{"compound": "orthorhombic BiCr₂O₈Ta", "space_group": "Cmmm", "method": "r2SCAN+U", "distance to the next valence band of its spin [eV]": 0.02}
{"compound": "monoclinic Fe₃Li₄MnO₈", "space_group": "C2/m", "method": "r2SCAN+U", "distance to the next valence band of its spin [eV]": 0.41}
{"compound": "orthorhombic BaFeN₃", "space_group": "Cmcm", "method": "DFT-r2SCAN", "distance to the next valence band of its spin [eV]": 0.77}
{"compound": "monoclinic Ce₂K₃NpSe₆", "space_group": "C2/m", "method": "r2SCAN+rVV10", "distance to the next valence band of its spin [eV]": 0.00, "distance to the valence top of the other spin [eV]": 1.66}